Simulation summary

* rhombohedral Ba₂Pb(OH)₆ (R3̄, no. 148): r2SCAN+rVV10 mh (∥ ab) 7.8 mₑ, hole eff. mass (c direction) 1.6 mₑ
* monoclinic RuOsP₄ (ruthenium osmium phosphide) (P2/m, no. 10): DFT (r2SCAN) mh* at 8° from [101] 0.34 mₑ, b-axis hole effective mass 0.47 mₑ, mh* at 16° from [101̄] 0.74 mₑ
* orthorhombic Ba₂PbTe₃ (barium lead telluride) (Immm, no. 71): r2SCAN+rVV10 b-axis hole effective mass 0.50 mₑ, hole effective mass along a 1.3 mₑ, hole eff. mass (c direction) 1.4 mₑ
* tetragonal BiCrWO₆ (bismuth chromium tungsten oxide) (P4₂nm, no. 102): r2SCAN+U mh (∥ ab) 1.7 mₑ, hole eff. mass (c direction) 9.1 mₑ
* trigonal K₃As₂Br₉ (P3̄m1, no. 164): r2SCAN+rVV10 mh (∥ ab) 2.3 mₑ, hole eff. mass (c direction) 0.48 mₑ
* AlGeSe3 (P-31m): r2SCAN+rVV10 mh (∥ ab) 1.1 mₑ, hole eff. mass (c direction) 0.89 mₑ
* orthorhombic La₂Ti₂O₇ (Cmc2₁, no. 36): DFT (r2SCAN) hole effective mass along a 1.7 mₑ, hole eff. mass (c direction) 15 mₑ
* monoclinic Pb₂TiF₈ (lead titanium fluoride) (C2/m, no. 12): DFT (r2SCAN) out-of-plane hole effective mass (⊥ ab) 0.79 mₑ, b-axis hole effective mass 2.6 mₑ, hole effective mass along a 3.2 mₑ